DFT results

formula & space group & system & method & remark & result \\
\hline
Rb4Th2(P2Se6)3 & P-1, #2 & As dopant on a Se site (AsSe), 2i site, fractional coordinates 0.11, 0.27, 0.83, growth regime where this defect forms most readily & r2SCAN+rVV10 with HSE06 band edges & - & ΔEf(q = +1) with the Fermi energy at the VBM 0.41 eV; ΔEf(q = 0) with the Fermi energy at the VBM 1.24 eV; ΔEf(q = -1) with the Fermi energy at the VBM 2.26 eV \\
largely disordered IrSc on amorphous Al2O3 with 7 O/nm² between them & - & - & r²SCAN & a learned potential made the glass; this method failed its lab check & Φm,eff 3.787 eV \\